{"compound": "In0.5Ga0.5As/In0.25Al0.75As0.375P0.625 on In0.25Ga0.75As(001)", "method": "HSE06+SOC", "hole barrier from the first layer into the second [eV]": 0.640, "calculated first layer's gap [eV]": 0.731, "calculated second layer's gap [eV]": 1.808}
{"compound": "magnesium metasilicate", "space_group": "P2₁/c", "experiment": "MgSiO3 (enstatite, Pbca): density = 3.19 g/cm³ (initial density before shock)", "method": "DFT (r2SCAN)", "lattice constant a [Å]": 18.27, "lattice constant b [Å]": 8.821, "lattice constant c [Å]": 5.181, "density [g/cm³]": 3.193, "mean distance to the nearest neighbour [Å]": 1.691, "β of the conventional cell [°]": 90.19}
{"compound": "Sr₂LaCoO₅", "space_group": "Pmma", "method": "r²SCAN+U", "density [g/cm³]": 5.94, "energy above competing phases [meV/atom]": 11}
{"compound": "Sc₆IrPt₅", "space_group": "Cmmm", "method": "DFT (r2SCAN)", "states at Fermi level with spin-orbit coupling [per eV per atom]": 0.52, "cohesive energy with spin-orbit coupling [eV/atom]": 5.92}
{"compound": "VFe₂Pt₈", "space_group": "C2/m", "method": "DFT (r2SCAN)", "log moment slope with log volume": 0.92, "hydrostatic bulk modulus [GPa]": 234}
{"compound": "Zn₆SnO₈", "space_group": "Fm3̄m", "method": "DFT (r2SCAN)", "lowest optical phonon at the zone centre (negative if imaginary) [cm⁻¹]": 60.93, "mean lattice thermal conductivity at 300 K [W/(m K)]": 2.829, "mean lattice thermal conductivity at 300 K with a single isotope of each element [W/(m K)]": 2.840}
{"compound": "PbClBr(001)", "space_group": "Pnma", "system": "13.7 Å thick film", "method": "DFT (PBEsol)", "surface electron affinity [eV]": 3.73}
{"compound": "a-Se₈₉As₁₁", "method": "r²SCAN with HSE06's shift", "remark": "a learned potential made the glass", "refractive index at 1550 nm": 2.704}